Computed values

PBEsol gives ZnPbSeTe (R3m, no. 160) a cell volume V (hexagonal axes) of 304.4 Å³ and a number of atoms in the cell of 12.
HSEsol predicts that InSc2NaSe4 (C2/m, no. 12) has a cell volume V of 379.2 Å³, a number of atoms in the cell of 16 and a volume per atom of 23.70 Å³.
r2SCAN gives RbOsTeO6 (P312) a cell volume V of 150.6 Å³, a number of formula units Z of 1 and a volume per atom of 16.73 Å³.
r2SCAN predicts that VNi5Pt2 (Pbam) has a cell volume V (16 atoms) of 192.5 Å³.
GAM gives ordered Cs1.5Rb0.5GeCl3Br (Amm2, no. 38) a cell volume V of 1031 Å³ and a number of atoms in the cell of 28.
r2SCAN predicts that Al2Hg (Fm-3m, no. 225) has a cell volume V (Z = 4) of 242.6 Å³.
r2SCAN gives CdBeRb2As2 (P-4m2, no. 115) a cell volume V (Z = 1) of 161.0 Å³.
PBE gives PbZrO3 (P4mm) a cell volume V of 74.84 Å³, a number of atoms in the cell of 5 and a volume per atom of 14.97 Å³.